Simulation summary

Task: estimate the WC result for cubic MnRhPtAl [F-43m].
Answer: conventional cell volume 221.7 Å³, number of formula units Z 4 and volume per atom 13.85 Å³

Q: What does r2SCAN give for rhombohedral LiEuZn₃O₅ [R3m]?
A: The conventional cell volume (hexagonal axes, 30 atoms) is 375.9 Å³ and the volume per atom is 12.53 Å³.

Q: What does r2SCAN give for orthorhombic Ac₄AsTe₃ [Cmmm]?
A: The conventional cell volume is 587.0 Å³, the number of formula units Z is 2 and the volume per atom is 36.69 Å³.

Task: estimate the r2SCAN result for orthorhombic WO₂ [Pbcn].
Answer: conventional cell volume 130.7 Å³ and number of formula units Z 4

Q: What does PBEsol give for Au6InO8 [Fm-3m]?
A: The conventional cell volume is 978.9 Å³ and the number of formula units Z is 4.

Q: What does PET-MAD-S 1.6 (machine-learned potential) give for trigonal Ag₂CuIn [P3m1]?
A: The conventional cell volume is 69.75 Å³, the number of formula units Z is 1 and the volume per atom is 17.44 Å³.

Q: What does r2SCAN+rVV10 give for orthorhombic Sc₅Te₂ [Cmcm]?
A: The conventional cell volume (28 atoms) is 638.1 Å³.

Task: estimate the GFN1-xTB (tight binding) result for trigonal Ge₈SiC₇ [P3m1] (remark: doubtful: it relaxed to a cell whose proportions differ from the given one's by over 8%).
Answer: conventional cell volume (16 atoms) 228.1 Å³ and volume per atom 14.26 Å³

Task: estimate the r2SCAN+rVV10 result for orthorhombic Cs₂InSb₂ [Cmcm].
Answer: conventional cell volume (40 atoms) 1788 Å³ and volume per atom 44.69 Å³

Task: estimate the HSE06 result for tetragonal Rb₂CaMgSb₂ [P-4m2].
Answer: conventional cell volume (6 atoms) 225.3 Å³

Task: estimate the MACE-MPA-0 (machine-learned potential) result for cubic LiIn [Pm-3m].
Answer: conventional cell volume 39.08 Å³ and number of atoms in the cell 2

Q: What does PBEsol give for Pd8Sn3 [C2/m]?
A: The conventional cell volume (22 atoms) is 349.9 Å³.

Task: estimate the LDA result for tetragonal SrAl₂HfO₆ [P4/mmm].
Answer: conventional cell volume (10 atoms) 96.27 Å³

Q: What does r2SCANh give for tetragonal Ga₃PAs₂ [I-4m2]?
A: The conventional cell volume (12 atoms) is 261.0 Å³.

Q: What does PBEsol give for tetragonal MgCd₄S₅ [I-4m2]?
A: The conventional cell volume is 485.0 Å³ and the number of atoms in the cell is 20.

Q: What does PBE give for monoclinic Tb₂Co₃Si₅ [C2/c]?
A: The conventional cell volume is 596.0 Å³ and the number of atoms in the cell is 40.

Task: estimate the r2SCAN result for cubic Zr₃Ni₆Al₂ [Im-3m].
Answer: conventional cell volume (44 atoms) 623.0 Å³

Task: estimate the vdW-DF result for orthorhombic ZrTi₂V₆Mn₃ [Immm].
Answer: conventional cell volume 344.8 Å³, number of formula units Z 2 and volume per atom 14.37 Å³

Q: What does rev-vdW-DF2 give for orthorhombic Pt₂GeSi [Pmc2₁]?
A: The conventional cell volume is 129.8 Å³ and the number of atoms in the cell is 8.

Task: estimate the r2SCAN result for cubic LuMn₃Rh₄ [Im-3m].
Answer: conventional cell volume 241.4 Å³ and number of formula units Z 2

Task: estimate the AM05 result for trigonal MgYNi₂Bi₂ [P-3m1].
Answer: conventional cell volume (Z = 1) 118.1 Å³

Q: What does PET-OMat-S (machine-learned potential) give for PtHgPb [Imma]?
A: The conventional cell volume is 274.1 Å³ and the number of atoms in the cell is 12.

Q: What does LDA give for orthorhombic Ca₂PdNiZn [Imm2]?
A: The conventional cell volume (Z = 2) is 187.8 Å³.

Q: What does r2SCAN+rVV10 give for orthorhombic Ca₂TiS₄ [Pbam]?
A: The conventional cell volume (Z = 2) is 296.7 Å³ and the volume per atom is 21.19 Å³.